Compound	Space group	Functional	Colour parameter L*	Redness (a*)	b*	C*_ab
Zr2RuIr3Si4	P-4m2	r²SCAN	75	-6	2	6
CaY2Zn3	P4/mmm	r²SCAN	74	5	-1	5
UNiGa5	No. 123	r²SCAN	81	2	2	3
SrMg3Ag2	P6/mmm	r²SCAN	91	-1	2	2
YMgAu2Ga2	No. 164	r²SCAN	70	8	-4	9
Y2CrAgC	No. 123	r²SCAN	70	1	-3	3
Zr2AlC	R-3m	r²SCAN	75	2	1	2
Mg5Pd6In	No. 71	r²SCAN	83	2	14	14